* ZnBeSe2 (space group Cm): r²SCAN shortest Be–Se distance 2.23 Å, shortest Zn–Se distance 2.42 Å
* YNi$_{5}$P$_{2}$ (space group Immm, #71): r²SCAN shortest Ni–P distance 2.15 Å, shortest Y–P distance 2.87 Å
* La$_{3}$Cu$_{3}$Bi$_{4}$ (space group I-43d, #220): r2SCAN+rVV10 shortest Cu–Bi distance 2.79 Å, shortest La–Cu distance 3.07 Å
* CsSb(AsO4)2 (space group P-3): r²SCAN shortest As–O distance 1.63 Å, shortest Sb–O distance 1.97 Å, shortest Cs–O distance 3.17 Å
* CaPtSn$_{2}$ (space group P2$_{1}$/m, #11): r²SCAN shortest Pt–Sn distance 2.62 Å, shortest Ca–Sn distance 3.35 Å
* GaUF6 (space group Fm-3m): r2SCAN+U shortest U–F distance 2.08 Å, shortest Ga–F distance 2.56 Å
* Y4FeGa6Ge6 (space group Im-3m): r²SCAN shortest Fe–Ge distance 2.51 Å, shortest Ga–Ge distance 2.80 Å, shortest Y–Ga distance 3.04 Å
* Pd$_{7}$CuP$_{2}$ (space group I4/mmm, #139): r²SCAN shortest Pd–P distance 2.36 Å, shortest Pd–Cu distance 2.77 Å, first-neighbor distance r(Pd–Pd) 2.77 Å
* Ti6Sn2As (space group P-62m): r²SCAN shortest Ti–As distance 2.52 Å, shortest Ti–Sn distance 2.76 Å
* Rb$_{5}$Nb$_{3}$OF$_{18}$ (space group I4cm, #108): r²SCAN shortest Nb–O distance 1.79 Å, shortest Nb–F distance 1.93 Å, shortest Rb–F distance 2.75 Å
* La2AgIrO6 (space group R-3): r²SCAN shortest Ir–O distance 1.97 Å, shortest Ag–O distance 2.35 Å, shortest La–O distance 2.37 Å
* Cs$_{3}$KTl$_{2}$F$_{9}$ (space group P-3m1, #164): r²SCAN shortest Tl–F distance 2.21 Å, shortest K–F distance 2.53 Å, shortest Cs–F distance 3.27 Å